DFT results

- NbTa<sub>2</sub>Si [Ama2, orthorhombic]: PET-MAD-S 1.6 (machine-learned potential) unit cell volume (16 atoms) 266.8 Å³
- As [Pm-3m]: PBE+D3(BJ) unit cell volume 19.43 Å³, number of atoms in the cell 1
- Ni2SiGe [Pmc21]: PBEsol unit cell volume 99.71 Å³, number of formula units Z 2
- CuLa<sub>2</sub> [Pnnm, orthorhombic]: PBEsol unit cell volume 176.9 Å³, number of atoms in the cell 6
- Sn<sub>2</sub>Au<sub>6</sub>Ge [C2/m, monoclinic]: r2SCAN unit cell volume (Z = 2) 379.8 Å³
- Tb2CdGe2 [P4/mbm]: r2SCAN unit cell volume (Z = 2) 224.0 Å³, volume per atom 22.40 Å³
- IrAuO<sub>2</sub> [P6<sub>3</sub>/mmc, hexagonal]: HISS unit cell volume (8 atoms) 103.5 Å³
- SnGeSe<sub>2</sub>Te<sub>2</sub> [P1, triclinic]: PET-MAD-S 1.6 (machine-learned potential) unit cell volume 199.8 Å³, number of atoms in the cell 6, volume per atom 33.29 Å³
- Al<sub>7</sub>Fe<sub>5</sub>Tb [Imm2, orthorhombic]: PBE unit cell volume 376.0 Å³, number of formula units Z 2
- FeRuHfGe [F-43m, cubic]: r2SCAN unit cell volume 226.3 Å³, number of atoms in the cell 16, volume per atom 14.15 Å³
- Ti2CSe2 [I4/mmm]: rVV10 unit cell volume (10 atoms) 198.1 Å³
- NbW [Cmmm]: PBEsol unit cell volume (4 atoms) 65.57 Å³, volume per atom 16.39 Å³
- AlGa<sub>2</sub>P<sub>2</sub>As [P3m1, trigonal]: SevenNet-l3i5 (machine-learned potential) unit cell volume (Z = 1) 129.7 Å³
- cubic ScN: PBE unit cell volume 92.22 Å³, number of formula units Z 4
- OsHfGe [Pnma, orthorhombic]: r2SCAN unit cell volume 198.2 Å³, number of formula units Z 4
- AlGaCdSTe<sub>2</sub>Se [P1, triclinic]: PBEsol unit cell volume (7 atoms) 193.9 Å³
- Hf<sub>2</sub>NaN<sub>3</sub> [Immm, orthorhombic]: r2SCAN unit cell volume 142.9 Å³, number of formula units Z 2, volume per atom 11.91 Å³
- CoNiAl2 [Pmc21]: PBEsol unit cell volume 94.72 Å³, number of atoms in the cell 8
- Mg3Hf5Zr [Cm]: PBEsol unit cell volume (Z = 2) 397.7 Å³
- Ba2HfTaO6 [P4/mmm]: MACE-MPA-0 (machine-learned potential) unit cell volume 145.3 Å³, number of formula units Z 1
- CsRb2Au3P2 [R-3m]: LDA unit cell volume (hexagonal axes, 24 atoms) 635.1 Å³
- Zn<sub>2</sub>HgMgS<sub>4</sub> [R3m, rhombohedral]: r2SCAN unit cell volume (hexagonal axes, 24 atoms) 524.3 Å³
- Au3In2Sb [C2/m]: PET-OMAD-S (machine-learned potential) unit cell volume (Z = 2) 254.1 Å³
- GaMg<sub>4</sub>LiSi [P4/mmm, tetragonal]: r2SCAN unit cell volume (Z = 1) 135.2 Å³, volume per atom 19.31 Å³